Computed values

Sn7Au2Ni4 (No. 12) by DFT-r2SCAN => 450 nm reflectance 58 %, 550 nm reflectance 60 %, 633 nm reflectance 60 %, 650 nm reflectance 60 %
HfNbSe4 (C2/m) by r2SCAN+rVV10 => 450 nm reflectance 28 %, 550 nm reflectance 32 %, 633 nm reflectance 39 %, 650 nm reflectance 41 %
InZn2Au2Sr (No. 164) by DFT-r2SCAN => 450 nm reflectance 64 %, 550 nm reflectance 72 %, 633 nm reflectance 68 %, 650 nm reflectance 68 %
CuPdTiZr (No. 99) by DFT-r2SCAN => 450 nm reflectance 54 %, 550 nm reflectance 62 %, 633 nm reflectance 55 %, 650 nm reflectance 55 %
PtRhP (No. 54) by DFT-r2SCAN => 450 nm reflectance 48 %, 550 nm reflectance 50 %, 633 nm reflectance 53 %, 650 nm reflectance 53 %
HfNb2Mo8 (C2/m) by DFT-r2SCAN => 450 nm reflectance 58 %, 550 nm reflectance 60 %, 633 nm reflectance 60 %, 650 nm reflectance 61 %
Ba2Pd4Bi3Sb (P-4m2) by r2SCAN+rVV10 => 450 nm reflectance 35 %, 550 nm reflectance 37 %, 633 nm reflectance 54 %, 650 nm reflectance 54 %
AgAu6Sb (Fmmm) by DFT-r2SCAN => 450 nm reflectance 61 %, 550 nm reflectance 67 %, 633 nm reflectance 71 %, 650 nm reflectance 71 %
Bi2Sr4N (No. 139) by r2SCAN+rVV10 => 450 nm reflectance 28 %, 550 nm reflectance 21 %, 633 nm reflectance 16 %, 650 nm reflectance 14 %
AlAg2Sr2 (No. 43) by DFT-r2SCAN => 450 nm reflectance 64 %, 550 nm reflectance 68 %, 633 nm reflectance 70 %, 650 nm reflectance 71 %
LaMgPdZn2 (Imm2) by DFT-r2SCAN => 450 nm reflectance 54 %, 550 nm reflectance 65 %, 633 nm reflectance 62 %, 650 nm reflectance 62 %
A-site-ordered perovskite Mn4Cu3HoO12 by r2SCAN+U => 450 nm reflectance 28 %, 550 nm reflectance 22 %, 633 nm reflectance 24 %, 650 nm reflectance 25 %
Au3Pt2La2 (No. 12) by DFT-r2SCAN => 450 nm reflectance 46 %, 550 nm reflectance 44 %, 633 nm reflectance 46 %, 650 nm reflectance 47 %
orthorhombic palladium monogermanide by DFT-r2SCAN => 450 nm reflectance 54 %, 550 nm reflectance 56 %, 633 nm reflectance 54 %, 650 nm reflectance 54 %
Ga5Ni2Y4 (No. 10) by DFT-r2SCAN => 450 nm reflectance 49 %, 550 nm reflectance 54 %, 633 nm reflectance 60 %, 650 nm reflectance 61 %
Pt3PdSb8 (No. 148) by DFT-r2SCAN => 450 nm reflectance 60 %, 550 nm reflectance 59 %, 633 nm reflectance 58 %, 650 nm reflectance 58 %
La8MgGa2 (Immm) by DFT-r2SCAN => 450 nm reflectance 65 %, 550 nm reflectance 67 %, 633 nm reflectance 67 %, 650 nm reflectance 67 %
ZnScLa2O (No. 123) by DFT-r2SCAN => 450 nm reflectance 53 %, 550 nm reflectance 61 %, 633 nm reflectance 59 %, 650 nm reflectance 57 %
AlAg (No. 11) by DFT-r2SCAN => 450 nm reflectance 71 %, 550 nm reflectance 67 %, 633 nm reflectance 65 %, 650 nm reflectance 65 %
Sn5Ag6Ca3 (No. 71) by DFT-r2SCAN => 450 nm reflectance 53 %, 550 nm reflectance 58 %, 633 nm reflectance 55 %, 650 nm reflectance 55 %
L12 Cu3Au (Pm-3m) by DFT-r2SCAN => 450 nm reflectance 53 %, 550 nm reflectance 64 %, 633 nm reflectance 70 %, 650 nm reflectance 71 %
ZnAu4Pd4 (No. 139) by DFT-r2SCAN => 450 nm reflectance 50 %, 550 nm reflectance 57 %, 633 nm reflectance 61 %, 650 nm reflectance 62 %
In5NiY (No. 123) by DFT-r2SCAN => 450 nm reflectance 63 %, 550 nm reflectance 64 %, 633 nm reflectance 62 %, 650 nm reflectance 62 %
Zn4AuZr (No. 191) by DFT-r2SCAN => 450 nm reflectance 40 %, 550 nm reflectance 52 %, 633 nm reflectance 55 %, 650 nm reflectance 55 %